HSE06 gives BaCaNiF₆ (No. 163) an electronic contribution to the dielectric constant of 2.08, a real part of the refractive index of 1.44, a double refraction of 0.012, a reflectivity below the band gap of 0.033 and an electronic polarizability of 9.53 Å³ per formula unit.

r2SCAN+rVV10 and HSE06 gives Fe₂SeS (No. 99) an electronic contribution to the dielectric constant of 11.5, an ionic contribution to the dielectric constant of 0.43, a real part of the refractive index of 3.39, a double refraction of 1.672, a reflectivity below the band gap of 0.296 and an electronic polarizability of 14.6 Å³ per formula unit.

HSE06 predicts that LaTiTaO₆ (No. 5) has an electronic contribution to the dielectric constant of 4.26, a real part of the refractive index of 2.06, a double refraction of 0.209, a reflectivity below the band gap of 0.121 and an electronic polarizability of 14.8 Å³ per formula unit.

HSE06 predicts that SrPuO4 (C2/m) has an electronic contribution to the dielectric constant of 6.05, a real part of the refractive index of 2.46, a double refraction of 0.636, a reflectivity below the band gap of 0.178 and an electronic polarizability of 12.2 Å³ per formula unit.

r2SCAN and r2SCAN+rVV10 predicts that monoclinic K₂TeBr₆ has an electronic contribution to the dielectric constant of 3.91, an ionic contribution to the dielectric constant of 3.41, a real part of the refractive index of 1.98, a double refraction of 0.006, a reflectivity below the band gap of 0.108 and an electronic polarizability of 34.9 Å³ per formula unit.

HSE06, on the structure from r2SCAN+U predicts that Ni₂Mn₃O₈ (No. 31) has an electronic contribution to the dielectric constant of 6.15.

HSE06 gives Sr4IrO6 (R-3c) an electronic contribution to the dielectric constant of 4.18, a real part of the refractive index of 2.05, a double refraction of 0.041, a reflectivity below the band gap of 0.118 and an electronic polarizability of 20.0 Å³ per formula unit.

HSE06 gives BaFeSi4O10 (P21212) an electronic contribution to the dielectric constant of 2.59, a real part of the refractive index of 1.61, a double refraction of 0.013, a reflectivity below the band gap of 0.054 and an electronic polarizability of 18.7 Å³ per formula unit. Experiment gives BaFeSi4O10 (gillespite, P4/ncc) a refractive index of 1.62 (at 589 nm, in the basal plane, synthetic) and a size of the birefringence of 0.002 (single crystal, at 589 nm).

HSE06 gives Ba₂Ga₆O₁₁ (No. 58) an electronic contribution to the dielectric constant of 3.31, a real part of the refractive index of 1.82, a double refraction of 0.009, a reflectivity below the band gap of 0.085 and an electronic polarizability of 26.8 Å³ per formula unit.

HSE06 predicts that Rb₂AgTaS₄ (No. 70) has an electronic contribution to the dielectric constant of 3.75, a real part of the refractive index of 1.94, a double refraction of 0.247, a reflectivity below the band gap of 0.102 and an electronic polarizability of 26.5 Å³ per formula unit.

HSE06 gives MnAl2O4 spinel (Fd-3m) an electronic contribution to the dielectric constant of 3.25, a real part of the refractive index of 1.80, a double refraction of 0.000, a reflectivity below the band gap of 0.082 and an electronic polarizability of 7.07 Å³ per formula unit. In experiments on it, the refractive index is 1.848 (spinel, at 589 nm).

HSE06 gives NaSi2O4(OH)·H2O (Fdd2) an electronic contribution to the dielectric constant of 2.24, a real part of the refractive index of 1.50, a double refraction of 0.027, a reflectivity below the band gap of 0.040 and an electronic polarizability of 9.01 Å³ per formula unit. In experiments on it, the refractive index is 1.494 (grumantite, at 589 nm, least principal value).

HSE06 predicts that KPdPS₄ (No. 136) has an electronic contribution to the dielectric constant of 3.90, a real part of the refractive index of 1.97, a double refraction of 0.309, a reflectivity below the band gap of 0.107 and an electronic polarizability of 22.4 Å³ per formula unit.

r2SCAN gives Al₁₀Si₂O₁₉ (No. 6) an electronic contribution to the dielectric constant of 2.64, an ionic contribution to the dielectric constant of 3.72, a real part of the refractive index of 1.63, a double refraction of 0.034, a reflectivity below the band gap of 0.057 and an electronic polarizability of 29.1 Å³ per formula unit.

r2SCAN+U and HSE06 predicts that Gd₂NiO₄ (No. 139) (remark: has imaginary modes) has an electronic contribution to the dielectric constant of 4.65, a real part of the refractive index of 2.16, a double refraction of 0.103, a reflectivity below the band gap of 0.134, an electronic polarizability of 11.3 Å³ per formula unit and a highest longitudinal-optic (LO) polar mode frequency of 795 1/cm.

r2SCAN gives CaAl₂Si₆O₁₆ (No. 1) an electronic contribution to the dielectric constant of 2.39, a frequency of the lowest-lying optic mode at the zone centre of 60 1/cm and a highest optical phonon frequency for q → 0 including the nonanalytic term of 1234 1/cm.

revPBE+D3 predicts that anglesite (PbSO4) (Pnma) (remark: D3 may have made this false) has an electronic contribution to the dielectric constant of 3.68.

r2SCAN0 gives Ba₃Y₂O₆ (No. 139) an electronic contribution to the dielectric constant of 3.50, a frequency of the lowest-lying optic mode at the zone centre of 43 1/cm and a highest optical phonon frequency for q → 0 including the nonanalytic term of 668 1/cm.

HSE06 predicts that Mn3SiS2F6 (C2) has an electronic contribution to the dielectric constant of 3.36, a real part of the refractive index of 1.83, a double refraction of 0.108, a reflectivity below the band gap of 0.086 and an electronic polarizability of 17.9 Å³ per formula unit.

HSE06 predicts that CsH (Cmcm) has an electronic contribution to the dielectric constant of 3.20, a real part of the refractive index of 1.79, a double refraction of 0.015, a reflectivity below the band gap of 0.080 and an electronic polarizability of 5.70 Å³ per formula unit. Experimentally, CsH (Fm-3m) has a refractive index of 1.28 (at 589 nm).

r2SCAN gives half-Heusler ScRhTe an electronic contribution to the dielectric constant of 15.1, an ionic contribution to the dielectric constant of 5.18, a real part of the refractive index of 3.88, a double refraction of 0.000, a reflectivity below the band gap of 0.349 and an electronic polarizability of 12.2 Å³ per formula unit.

HSE06 predicts that HfZr2Se6 (P-3m1) has an electronic contribution to the dielectric constant of 9.27, a real part of the refractive index of 3.04, a double refraction of 0.882, a reflectivity below the band gap of 0.256 and an electronic polarizability of 40.2 Å³ per formula unit.

HSE06 predicts that AgCrSe2 (R3m) has an electronic contribution to the dielectric constant of 9.62, a real part of the refractive index of 3.10, a double refraction of 0.163, a reflectivity below the band gap of 0.262 and an electronic polarizability of 15.0 Å³ per formula unit.

PBEsol+U predicts that T′-La2CuO4 (I4/mmm) has an electronic contribution to the dielectric constant of 7.42, an ionic contribution to the dielectric constant of 12.8, a real part of the refractive index of 2.72, a double refraction of 0.740, a reflectivity below the band gap of 0.214 and an electronic polarizability of 16.0 Å³ per formula unit. When La2CuO4 (Cmce) is measured, the electronic permittivity is 5.

HSE06 predicts that Ba₃LaInO₆ (No. 167) has an electronic contribution to the dielectric constant of 3.89, a real part of the refractive index of 1.97, a double refraction of 0.064, a reflectivity below the band gap of 0.107 and an electronic polarizability of 22.9 Å³ per formula unit.

HSE06 gives Ba₃Rh₂RuO₉ (No. 160) an electronic contribution to the dielectric constant of 8.68, a real part of the refractive index of 2.95, a double refraction of 1.551, a reflectivity below the band gap of 0.243 and an electronic polarizability of 35.7 Å³ per formula unit.

HSE06 predicts that ScSbSe₃ (No. 160) has an electronic contribution to the dielectric constant of 11.4, a real part of the refractive index of 3.38, a double refraction of 0.687, a reflectivity below the band gap of 0.295 and an electronic polarizability of 23.6 Å³ per formula unit.

r2SCAN+U and HSE06 gives Zr₁₅VO₃₂ (No. 1) an electronic contribution to the dielectric constant of 4.58, an ionic contribution to the dielectric constant of 15.3, a real part of the refractive index of 2.14, a double refraction of 0.067, a reflectivity below the band gap of 0.132 and an electronic polarizability of 73.2 Å³ per formula unit.

r2SCAN+U and HSE06 predicts that Ca₂TiTaO₆ (No. 11) has an electronic contribution to the dielectric constant of 4.44, an ionic contribution to the dielectric constant of 22.2, a real part of the refractive index of 2.11, a double refraction of 0.060, a reflectivity below the band gap of 0.127 and an electronic polarizability of 15.2 Å³ per formula unit.

r2SCAN predicts that AgSbSO₂F₆ (No. 14) has an electronic contribution to the dielectric constant of 2.38, an ionic contribution to the dielectric constant of 2.78, a real part of the refractive index of 1.54, a double refraction of 0.076, a reflectivity below the band gap of 0.045 and an electronic polarizability of 12.6 Å³ per formula unit.

r2SCAN and r2SCAN+rVV10 predicts that Ag₂MoO₂F₄ (No. 12) (remark: has imaginary modes) has an electronic contribution to the dielectric constant of 4.39, a real part of the refractive index of 2.10, a double refraction of 0.605, a reflectivity below the band gap of 0.125, an electronic polarizability of 15.0 Å³ per formula unit and a highest longitudinal-optic (LO) polar mode frequency of 862 1/cm.

r2SCAN gives SrWO₄ (No. 125) an electronic contribution to the dielectric constant of 3.42, an ionic contribution to the dielectric constant of 5.77, a real part of the refractive index of 1.85, a double refraction of 0.005, a reflectivity below the band gap of 0.089 and an electronic polarizability of 9.32 Å³ per formula unit. When SrWO4 (scheelite, I41/a) is measured, the refractive index is 1.9157 (single crystal, at 435.8 nm, along c, minimum deviation prism).